Calculated properties

hexagonal sodium antimonide (P63/mmc) by PBEsol → cell volume V (Z = 2) 230.7 Å³
Ra2CaWO6 (Fm-3m) by r2SCAN → conventional cell volume (40 atoms) 614.8 Å³
KGeO6I (P312) by PBEsol → cell volume V (Z = 1) 133.1 Å³
Sn2ZrTiO6 (R3m) by r2SCAN+rVV10 → volume of the conventional unit cell (hexagonal axes, 30 atoms) 402.8 Å³
Ca4PdZn (P4/mmm) by LDA → unit cell volume 159.5 Å³, number of formula units Z 1
LiEuP3O9 (P-1) by r2SCAN → volume of the unit cell (28 atoms) 349.4 Å³
RbBaHgAs (F-43m) by PET-OMAD-S (machine-learned potential) → cell volume V 517.5 Å³, number of atoms in the cell 16, volume per atom 32.34 Å³
MgIn2ZnF6 (Fm-3m) by PBEsol → unit cell volume 545.2 Å³, number of formula units Z 4
PbFeBrCl4 (P-1) by r2SCAN+U+rVV10 → unit cell volume 416.6 Å³, number of formula units Z 2
Ba2NF (Pmmn) by r2SCAN → unit cell volume (8 atoms) 183.2 Å³
Ba2CoLiN (P4/mmm) by BEEF-vdW → conventional cell volume 123.6 Å³, number of formula units Z 1
Zr6Si (I4/mmm) by r2SCAN → volume of the unit cell 321.7 Å³, number of atoms in the cell 14